DFT (r2SCAN) run on tetragonal Pd6LaTe2 (I4mm) finished: energy of formation = -0.54 eV per atom
DFT (r2SCAN) run on orthorhombic Ga3Ni2Ca3 (Cmcm) finished: resistivity times mean free path along worst axis = 77.7 ×10⁻¹⁶ Ω m²
r²SCAN+U run on trigonal CaMnP2O8 (P-3) finished: hole mass (in the ab plane) = 2.5 m_e, hole mass (along c) = 5.3 m_e
HSE06 + spin-orbit coupling run on tetragonal SnCdCuAgSe4 (I-4), free carriers (electrons) finished: Seebeck coefficient at 900 K (doping 1e+18 per cm³) = -282 μV/K, Seebeck coefficient at 900 K (doping 1e+19 per cm³) = -172 μV/K, Seebeck coefficient at 900 K (doping 1e+20 per cm³) = -93 μV/K